First-principles data

When BeSiTa in P63/mmc, hexagonal is calculated with r2SCAN, the cell volume is 76.14 Å³ and the number of atoms in the cell is 6.

When AsCo2P2Rh4 in I4mm, tetragonal is calculated with r2SCAN, the cell volume (18 atoms) is 243.2 Å³.